Calculated properties

Cr2AlC(0001) [P63/mmc]/BN(0001) [P63/mmc] junction / r2SCAN+rVV10 / shortest nearest-neighbour distance across the interface: 2.10 Å / interface dipole (ID): 1.40 eV
Co2FeAl(111) [Fm-3m]/WSe2(0001) [P63/mmc] junction / r2SCAN+rVV10 / shortest nearest-neighbour distance across the interface: 2.40 Å / interface dipole (ID): -0.16 eV